| compound | symmetry | method | result |
|---|---|---|---|
| V₃MoC₄ | No. 139 | PET-MAD-S 1.6 (machine-learned potential) | conventional cell volume 149.7 Å³; number of atoms in the cell 16 |
| MgV₂O₆ | No. 15 | DFT-HSE06 | conventional cell volume 489.8 Å³; number of formula units Z 4 |
| WNi₂ | No. 63 | DFT-r2SCAN | cell volume V (Z = 4) 145.9 Å³; volume per atom 12.16 Å³ |
| Sc₅Co₄Pd | No. 123 | DFT-PBEsol | volume of the conventional unit cell (10 atoms) 150.8 Å³ |
| In₅GaAs₂P₄ | No. 5 | DFT-PBEsol | cell volume (24 atoms) 607.6 Å³ |
| TaPO₂N₂ | No. 43 | r²SCAN+rVV10 | unit cell volume (Z = 8) 485.3 Å³ |
| ordered CdSe₀.₂₅S₀.₂₅Te₀.₅ | No. 123 | DFT-r2SCAN | cell volume 200.1 Å³; number of atoms in the cell 8; volume per atom 25.02 Å³ |
| SrCd₂Br₆ | No. 12 | DFT-HSE06 | volume of the conventional unit cell (18 atoms) 619.8 Å³; volume per atom 34.43 Å³ |